Computed values

Task: estimate the DFT (PBE) result for Cu2SnPd in P-6m2.
Answer: unit cell volume 69.62 Å³ and number of atoms in the cell 4